Simulation summary

tetragonal CsAuI3 perovskite (space group I4/mmm); r2SCAN-L; volume of the unit cell 856.0 Å³; number of formula units Z 4; volume per atom 42.80 Å³